Simulation summary

ScZrCSe (space group P6$_{3}$mc) by r²SCAN (remark: metallic, and in good metals electrons carry most of the heat) -> bulk over shear modulus 1.37, longitudinal sound speed 6.95 km/s, transverse sound speed 4.23 km/s, mean sound speed 4.67 km/s, Debye temperature 547 K, minimum lattice thermal conductivity 1.3 W/(m K)
BaAgIn$_{2}$Sn (space group I4mm) by r²SCAN (remark: metallic, and in good metals electrons carry most of the heat) -> bulk over shear modulus 2.00, longitudinal sound speed 3.34 km/s, transverse sound speed 1.83 km/s, mean sound speed 2.04 km/s, Debye temperature 199 K, minimum lattice thermal conductivity 0.42 W/(m K)
La$_{5}$Pb$_{3}$P (space group P6$_{3}$/mcm) by r²SCAN (remark: metallic, and in good metals electrons carry most of the heat) -> bulk over shear modulus 1.76, longitudinal sound speed 3.50 km/s, transverse sound speed 1.99 km/s, mean sound speed 2.22 km/s, Debye temperature 206 K, minimum lattice thermal conductivity 0.41 W/(m K)
Ba$_{3}$Mg$_{2}$Zn (space group P4/mmm) by r²SCAN (remark: metallic, and in good metals electrons carry most of the heat) -> bulk over shear modulus 1.48, longitudinal sound speed 3.05 km/s, transverse sound speed 1.82 km/s, mean sound speed 2.02 km/s, Debye temperature 177 K, minimum lattice thermal conductivity 0.32 W/(m K)
Fe-langasite Ba$_{3}$Fe$_{3}$TaSi$_{2}$O$_{14}$ by r2SCAN+U -> bulk over shear modulus 2.32, longitudinal sound speed 5.32 km/s, transverse sound speed 2.78 km/s, mean sound speed 3.11 km/s, Debye temperature 380 K, minimum lattice thermal conductivity 1.0 W/(m K)
SrZn$_{4}$Si$_{2}$ (space group Cmmm) by r²SCAN (remark: metallic, and in good metals electrons carry most of the heat) -> bulk over shear modulus 1.85, longitudinal sound speed 4.81 km/s, transverse sound speed 2.70 km/s, mean sound speed 3.00 km/s, Debye temperature 343 K, minimum lattice thermal conductivity 0.84 W/(m K)
CaHf$_{4}$Rh$_{5}$ (space group P4/mmm) by r²SCAN (remark: metallic, and in good metals electrons carry most of the heat) -> bulk over shear modulus 2.74, longitudinal sound speed 4.02 km/s, transverse sound speed 1.99 km/s, mean sound speed 2.24 km/s, Debye temperature 254 K, minimum lattice thermal conductivity 0.65 W/(m K)
TaNb$_{2}$Se$_{4}$S$_{2}$ (space group Cm) by r2SCAN+rVV10 -> bulk over shear modulus 1.77, longitudinal sound speed 3.64 km/s, transverse sound speed 2.07 km/s, mean sound speed 2.30 km/s, Debye temperature 246 K, minimum lattice thermal conductivity 0.56 W/(m K)